Ga13Sb10H3Te3 (Cm) was studied in r2SCAN+D4, where its calculated density equals 5.27 g/cm3 and its signed distance to the hull of all other phases (positive above) equals 43 meV per atom.
NaCl-type rubidium bromide was studied in r2SCAN+rVV10, where its calculated density equals 3.42 g/cm3, its signed distance to the hull of all other phases (positive above) equals -312 meV per atom and its crystal binding energy relative to isolated atoms equals 3.14 eV atom⁻¹. Experimentally, it has a density of 3.35 g/cm³ (face-centred cubic) and a cohesive energy of 139.3 kcal/mol.
WP (P63/mmc) was studied in PBEsol, where its calculated density equals 12.53 g/cm3, its ⟨d_NN⟩ equals 2.448 angstrom, its unit-cell parameter a equals 3.195 angstrom, its c-axis lattice parameter equals 6.437 angstrom and its average of the 6 shortest interatomic distances from the W site equals 2.448 angstrom. Experimentally, WP (MnP-type, Pnma) has a density of 12.3 g/cm³.
Within r2SCAN, CsIrF6 (I-4m2) is found to have a calculated density of 4.13 g/cm3 and a crystal binding energy relative to isolated atoms of 3.77 eV atom⁻¹.